Task: estimate the DFT-r2SCAN result for a neutral missing Nb atom in orthorhombic copper(II) niobate (Nb-rich).
Answer: E$_f$ (unrelaxed) 17.94 eV

Task: estimate the vdW-DF-C09 result for Cu substituting for Cd (site 1 of 3) in Cd3HgZnS5 in P1 (1 in 9) (remark: doubtful: it includes the strain energy of another functional's geometry).
Answer: energy of substitution 1.43 eV

Task: estimate the DFT-HSE06 result for Li$_4$Zn$_3$S$_5$ in R3m, #160.
Answer: calculated E$_g$ 3.38 eV

Q: What does DFT-HSE06 give for La2MnSnO6 in R-3?
A: The calculated E$_g$ (direct) is 3.46 eV and the calculated band gap including spin-orbit coupling is 3.46 eV.

Q: What does DFT-r2SCAN give for Tb$_5$O$_4$(SeO$_3$)$_2$Cl$_3$ in C2/m, #12?
A: The formation energy from the elements is -2.86 eV/atom.

Task: estimate the DFT-r2SCAN result for Gd$_4$PtCd in F$\bar{4}$3m, #216.
Answer: density of states at the Fermi level with spin-orbit coupling 0.76 per eV per atom

Q: What does EAM (force field) give for Ti$_2$Pd$_7$ in C2/m, #12?
A: The G$_H$ is 35.77 GPa, the Hill-averaged Young's modulus is 99.84 GPa, the VRH Poisson's ratio is 0.396, the v$_L$ (polycrystal) is 4.621 km s⁻¹, the transverse acoustic velocity v$_T$ in polycrystalline form is 1.921 km s⁻¹ and the elastic Debye temperature θ$_D$ is 256.8 K.

Q: What does r2SCAN with HSE06 band edges give for a substitutional Co impurity at the Al site in kyanite-type Al$_2$GeO$_5$ in P$\bar{1}$, #2 (site 2i at 0.04 0.32 0.3, in the growth that favours it most)?
A: The formation energy (charge -1, Fermi level at VBM) is 4.16 eV and the formation energy (charge -2, Fermi level at VBM) is 10.56 eV.